{"formula": "sodium calcium pyrophosphate", "sg": "P1̄, no. 2", "case": "(011) surface, Ca-terminated, with 2 O beneath", "xc": "r2SCAN meta-GGA", "filled surface states above valence top [eV]": 0.39, "tensile surface stress averaged over directions [N/m]": -0.7}
{"formula": "C₁₀H₁₈N₂O₇", "sg": "Pc, no. 7", "case": "(010) surface, terminated by half a layer of H, with HO (out of CHO), H (out of CH), CH, CH (out of CH₂), C (out of CH₃), H, O, C (out of CON), ON (out of CON), 3 H (out of CH₃), H (out of CH₂), C (out of CH), C (out of CHO), H, half a layer of H and H beneath", "xc": "r²SCAN+rVV10", "filled surface states above valence top [eV]": 0.45, "tensile surface stress averaged over directions [N/m]": 0.1}
{"formula": "Y₂ZnSe₄", "sg": "Fd3̄m, no. 227", "case": "(110) surface, terminated by half a layer of YSe₂, with YZnSe₂ beneath", "xc": "r²SCAN+rVV10", "filled surface states above valence top [eV]": 0.36, "tensile surface stress averaged over directions [N/m]": -0.1}
{"formula": "corundum-type In2O3", "sg": "R-3c", "case": "(10-11) surface, ending in O over In", "xc": "r2SCAN meta-GGA", "filled surface states above valence top [eV]": 0.62, "tensile surface stress averaged over directions [N/m]": 0.6}
{"formula": "α-quartz GeO2", "sg": "P3121", "case": "(10-10) surface, ending in Ge over O", "xc": "r2SCAN meta-GGA", "filled surface states above valence top [eV]": 1.83, "tensile surface stress averaged over directions [N/m]": -0.1}
{"formula": "BiScO₄", "sg": "Cmmm, no. 65", "case": "(311) surface, O-terminated, with O and BiSc beneath", "xc": "r2SCAN meta-GGA", "filled surface states above valence top [eV]": 0.53, "tensile surface stress averaged over directions [N/m]": -0.3}
{"formula": "Ba₂UO₂(PO₄)₂", "sg": "P1̄, no. 2", "case": "(001) surface, P-terminated, with O beneath", "xc": "r2SCAN meta-GGA", "filled surface states above valence top [eV]": 0.40, "tensile surface stress averaged over directions [N/m]": 0.4}
{"formula": "MnSnVF6", "sg": "P-31c", "case": "(10-12) surface, ending in 2 F over 2 F and MnV", "xc": "r²SCAN+U", "filled surface states above valence top [eV]": 0.26, "tensile surface stress averaged over directions [N/m]": 0.5}